r2SCAN predicts that orthorhombic Mn2CuSn2 (space group #51) has a mean Bader charge (Mn) of 0.36 e, a mean Bader charge (Cu) of -0.20 e and a mean Bader charge (Sn) of -0.26 e.

r2SCAN predicts that tetragonal Hf2FeCoIr2Al2 (space group #115) has a mean Bader charge (Hf) of 1.66 e, a mean Bader charge (Fe) of -0.61 e, a mean Bader charge (Co) of -0.63 e, a mean Bader charge (Ir) of -2.88 e and a mean Bader charge (Al) of 1.84 e.

r2SCAN predicts that tetragonal LaAuAsF (space group #129) has a mean Bader charge (La) of 1.91 e, a mean Bader charge (Au) of -0.30 e, a mean Bader charge (As) of -0.76 e and a mean Bader charge (F) of -0.85 e.

r2SCAN predicts that monoclinic Ti6Rh2N (space group #14) has a mean Bader charge (Ti) of 1.17 e, a mean Bader charge (Rh) of -2.49 e and a mean Bader charge (N) of -1.94 e.

r2SCAN gives cubic ScNiRhAl (space group #216) a mean Bader charge (Sc) of 1.55 e, a mean Bader charge (Ni) of -0.98 e, a mean Bader charge (Rh) of -2.03 e and a mean Bader charge (Al) of 1.46 e.

r2SCAN predicts that metascolecite (CaAl2Si3O10·2H2O) has a mean Bader charge (Ca) of 1.68 e, a mean Bader charge (Al) of 2.58 e, a mean Bader charge (H) of 0.63 e, a mean Bader charge (Si) of 3.34 e and a mean Bader charge (O) of -1.62 e.

r2SCAN+rVV10 predicts that Rb5NaAs2 (space group P63/mmc) has a mean Bader charge (Rb) of 0.67 e, a mean Bader charge (Na) of 0.70 e and a mean Bader charge (As) of -2.03 e.

r2SCAN predicts that orthorhombic LiAcNp2N4 (space group #63) has a mean Bader charge (Li) of 0.84 e, a mean Bader charge (Ac) of 1.97 e, a mean Bader charge (Np) of 2.06 e and a mean Bader charge (N) of -1.73 e.

r2SCAN+rVV10 gives orthorhombic RbCaGaTe3 (space group #63) a mean Bader charge (Rb) of 0.80 e, a mean Bader charge (Ca) of 1.46 e, a mean Bader charge (Ga) of 0.65 e and a mean Bader charge (Te) of -0.97 e.

r2SCAN predicts that EuHf(AsO4)2 (space group C2) has a mean Bader charge (Eu) of 1.72 e, a mean Bader charge (Hf) of 2.79 e, a mean Bader charge (As) of 2.85 e and a mean Bader charge (O) of -1.28 e.

r2SCAN+rVV10 predicts that monoclinic C19H16ClRh (space group #5) has a mean Bader charge (Rh) of 0.55 e, a mean Bader charge (C) of -0.04 e, a mean Bader charge (H) of 0.05 e and a mean Bader charge (Cl) of -0.55 e.

r2SCAN gives alpha-LiAlH4 (space group #14) a mean Bader charge (Li) of 0.89 e, a mean Bader charge (Al) of 2.31 e and a mean Bader charge (H) of -0.80 e.

r2SCAN gives orthorhombic Ca2Cu5Zn5 (space group #47) a mean Bader charge (Ca) of 1.38 e, a mean Bader charge (Cu) of -0.39 e and a mean Bader charge (Zn) of -0.16 e.

r2SCAN predicts that trigonal Ni25Ge9 (space group #147) has a mean Bader charge (Ni) of -0.05 e and a mean Bader charge (Ge) of 0.14 e.

r2SCAN gives orthorhombic Y3Zr2Zn3 (space group #71) a mean Bader charge (Y) of 1.42 e, a mean Bader charge (Zr) of 0.04 e and a mean Bader charge (Zn) of -1.45 e.

r2SCAN predicts that tetragonal YNi2Si2 (space group #129) has a mean Bader charge (Y) of 1.74 e, a mean Bader charge (Ni) of -0.83 e and a mean Bader charge (Si) of -0.04 e.

r2SCAN+rVV10 predicts that Ag2SiTe3 (space group P21/c) has a mean Bader charge (Ag) of 0.18 e, a mean Bader charge (Si) of 0.87 e and a mean Bader charge (Te) of -0.41 e.

r2SCAN predicts that ZrZn3 (space group Pmmn) has a mean Bader charge (Zr) of 1.46 e and a mean Bader charge (Zn) of -0.49 e.

r2SCAN gives hexagonal ZrTi5Ga3 (space group #193) a mean Bader charge (Zr) of 0.76 e, a mean Bader charge (Ti) of 0.86 e and a mean Bader charge (Ga) of -1.68 e.

r2SCAN predicts that tetragonal La2Pd3InGe4 (space group #115) has a mean Bader charge (La) of 1.58 e, a mean Bader charge (Pd) of -0.79 e, a mean Bader charge (In) of 0.30 e and a mean Bader charge (Ge) of -0.27 e.

r2SCAN predicts that La2Co3 (space group Fdd2) has a mean Bader charge (La) of 1.14 e and a mean Bader charge (Co) of -0.76 e.

r2SCAN predicts that trigonal AcZrSbO6 (space group #163) has a mean Bader charge (Ac) of 2.42 e, a mean Bader charge (Zr) of 2.67 e, a mean Bader charge (Sb) of 3.06 e and a mean Bader charge (O) of -1.36 e.

r2SCAN gives tetragonal ScNiIn2 (space group #139) a mean Bader charge (Sc) of 1.47 e, a mean Bader charge (Ni) of -0.82 e and a mean Bader charge (In) of -0.32 e.

r2SCAN predicts that orthorhombic Ni2Rh2GeSi (space group #26) has a mean Bader charge (Ni) of -0.16 e, a mean Bader charge (Rh) of -0.36 e, a mean Bader charge (Ge) of 0.29 e and a mean Bader charge (Si) of 0.75 e.